{"compound": "Y₂Zn₇Ga", "space_group": "#115", "method": "r2SCAN", "λ at the reflectance dip [nm]": 390, "dip reflectance [%]": 46}
{"compound": "LaGa5", "space_group": "I4/mmm", "method": "r2SCAN", "λ at the reflectance dip [nm]": 520, "dip reflectance [%]": 59}
{"compound": "MgNiAl5", "space_group": "P4/mmm", "method": "r2SCAN", "λ at the reflectance dip [nm]": 390, "dip reflectance [%]": 65}
{"compound": "Sc3Ir2Pt", "space_group": "P4/mmm", "method": "r2SCAN", "λ at the reflectance dip [nm]": 400, "dip reflectance [%]": 29}
{"compound": "SrCu₂Si", "space_group": "#63", "method": "r2SCAN", "λ at the reflectance dip [nm]": 540, "dip reflectance [%]": 47}
{"compound": "Ir2FeAl", "space_group": "P4/mmm", "method": "r2SCAN", "λ at the reflectance dip [nm]": 470, "dip reflectance [%]": 52}
{"compound": "CaCu₆Sb₂", "space_group": "#123", "method": "r2SCAN", "λ at the reflectance dip [nm]": 460, "dip reflectance [%]": 41}
{"compound": "Ti₂PdN", "space_group": "#160", "method": "r2SCAN", "λ at the reflectance dip [nm]": 460, "dip reflectance [%]": 48}
{"compound": "La₃RuIn", "space_group": "#194", "method": "r2SCAN", "λ at the reflectance dip [nm]": 500, "dip reflectance [%]": 46}
{"compound": "Ba₂PtBi₃", "space_group": "#69", "method": "r2SCAN+rVV10", "λ at the reflectance dip [nm]": 720, "dip reflectance [%]": 39}
{"compound": "Sc₂SbTe", "space_group": "#194", "method": "r2SCAN+rVV10", "λ at the reflectance dip [nm]": 520, "dip reflectance [%]": 33}
{"compound": "Ba2Zn3AlGe4", "space_group": "P-4m2", "method": "r2SCAN", "λ at the reflectance dip [nm]": 710, "dip reflectance [%]": 49}
{"compound": "Y₃Pt₇Ge₂", "space_group": "#65", "method": "r2SCAN", "λ at the reflectance dip [nm]": 520, "dip reflectance [%]": 47}
{"compound": "Y₂PtIn₃", "space_group": "#25", "method": "r2SCAN", "λ at the reflectance dip [nm]": 720, "dip reflectance [%]": 54}
{"compound": "NbNiRh", "space_group": "#38", "method": "r2SCAN", "λ at the reflectance dip [nm]": 520, "dip reflectance [%]": 56}
{"compound": "MgPt7Sb2P2", "space_group": "I4/mmm", "method": "r2SCAN", "λ at the reflectance dip [nm]": 690, "dip reflectance [%]": 53}